Al4SnS7 (Pc) was studied in DFT-r2SCAN, where its G-modulus equals 20.2 GPa, its Young's modulus equals 50.8 GPa, its Poisson's ratio (μ) equals 0.26, its ρ_calc equals 2.68 g/cm3, its incompressibility K equals 34.3 GPa and its Ranganathan–Ostoja-Starzewski anisotropy index equals 0.66.
Within DFT-r2SCAN, Fe2GaInIr2Ti2 (P-4m2) is found to have a G-modulus of 63.9 GPa, a Young's modulus of 171 GPa, a Poisson's ratio (μ) of 0.34, a ρ_calc of 11 g/cm3, an incompressibility K of 178 GPa and a Ranganathan–Ostoja-Starzewski anisotropy index of 2.2.